{"compound": "tetragonal tin phosphide SnP", "space_group": "P4/mmm", "method": "r2SCAN", "density of electronic states at ε_F [per eV per atom]": 0.24}
{"compound": "orthorhombic intermetallic KTl", "space_group": "Cmce", "method": "r2SCAN shifted to the HSE06 gap", "long-wavelength refractive index": 4.73, "ε_inf": 22.4, "optical constant n at 589 nm": 2.16, "birefringence in the long-wavelength limit": 0.842, "refractive-index anisotropy at 589 nm": 0.201, "direct absorption onset at α = 1 μm⁻¹ [eV]": 0.57}
{"compound": "Y3Sc2GaN6", "space_group": "P3m1", "method": "PET-OMat-S (machine-learned potential)", "G_VRH [GPa]": 73.92, "Hill-averaged Young's modulus [GPa]": 193.5, "C11 [GPa]": 304.9, "C12 [GPa]": 125.5, "C13 [GPa]": 77.64, "C33 [GPa]": 345.5}
{"compound": "tetragonal ADA (H6AsNO4)", "system": "S_N, 1 out of 4", "method": "PBEsol", "total spin moment per cell [μB]": 1}
{"compound": "chalcopyrite CdSnAs2", "method": "r2SCAN", "volume [Å³ per atom]": 28.4}
{"compound": "triclinic ZnGa3ON3", "space_group": "P1", "system": "V_N, crystallographic site 1a located at 0.15, 0.33, 0.44", "method": "HSE06", "remark": "further charges may be stable", "charge-state transition level (3+/+) referenced to the VBM [eV]": 0.39, "charge-state transition level (3+/+) under the CBM [eV]": 2.22, "charge-state transition level (+/0) referenced to the VBM [eV]": 2.58, "charge-state transition level (+/0) under the CBM [eV]": 0.03}
{"compound": "orthorhombic barium bismuth scandium oxide Ba2BiScO5", "space_group": "Cmc2_1", "method": "HSE06", "calculated minimum direct band gap [eV]": 3.41, "calculated E_g^SOC [eV]": 2.79, "calculated direct gap E_g,dir with spin-orbit coupling included [eV]": 3.11}
{"compound": "Na3V(AsO4)(CO3)", "space_group": "P21/m", "method": "r2SCAN+U", "ΔE_f [eV/atom]": -1.95}
{"compound": "orthorhombic Cu3PSe2S2", "space_group": "Pmn2_1", "system": "V_Cu, 2a (0, 0.17, 0), allowed μ_i giving the lowest defect ΔH_f", "method": "r2SCAN with HSE06 band edges", "ΔH_f (E_F = E_VBM + E_g/2) [eV]": -0.54}
{"compound": "orthorhombic strontium tin selenide SrSn2Se4", "space_group": "I222", "method": "HSE06", "calculated band gap [eV]": 1.42}
{"compound": "monoclinic Al4SiO8", "space_group": "C2/m", "method": "HSE06", "volume [Å³ per atom]": 9.5}
{"compound": "cubic BaTiO3", "system": "electron transport", "method": "r2SCAN+SOC", "absolute Seebeck coefficient S(T = 300 K) at doping level N = 1e+18 cm⁻³ [μV/K]": -619, "absolute Seebeck coefficient S(T = 300 K) at doping level N = 1e+19 cm⁻³ [μV/K]": -422, "absolute Seebeck coefficient S(T = 300 K) at doping level N = 1e+20 cm⁻³ [μV/K]": -234, "absolute Seebeck coefficient S(T = 300 K) at doping level N = 1e+21 cm⁻³ [μV/K]": -86}